First-principles data

Al₂O₃–crystalline AgTi interface, with 4.5 O/nm² at the interface
functional: DFT-r2SCAN
remark: a learned potential made the glass; this method failed its lab check
effective work function: 4.063 eV

CsCo2AsBr8 [R-3]
functional: DFT-HSE06
largest absolute integrated magnetization in any Co atomic sphere: 2.58 Bohr magnetons

trigonal LaHfSbO₆ [P312]
functional: SevenNet-0+D3(BJ) (machine-learned potential)
remark: without LO-TO splitting
highest phonon wavenumber at q = 0 (without LO–TO splitting): 642 1/cm

orthorhombic Ti₂IrSi₂ [Immm]
functional: PET-OMat-S (machine-learned potential)
lowest optical-branch frequency at the BZ center (negative for an imaginary mode): 127.7 1/cm

monoclinic K₃BiPu₂Te₆ [C2/m]
functional: r2SCAN+rVV10
electron effective mass along [100]: 4.5 m0

hexagonal Hf(0001)/wurtz-stannite AgCd₂GaS₄(110) interface
functional: r2SCAN+rVV10
remark: this method failed a lab check: work of separation
W_sep: 2.47 J/m²

P2/c MgWO4(11-1) on P63mc CuI(10-10)
functional: r2SCAN+rVV10 with HSE06 band edges
valence band lineup (MgWO₄ measured from CuI): -3.73 eV
conduction band lineup (MgWO₄ measured from CuI): -1.51 eV

orthorhombic BNH₂F₂ [Cmc2₁]
functional: DFT-r2SCAN
bandgap (r2SCAN, SOC not included): 8.63 eV